Calculated properties

Crystal & Method & Average volume per atom [Å³/atom] \\
\hline
sulvanite-type TaCu$_3$Te$_4$ & r2SCAN+rVV10 & 25.7 \\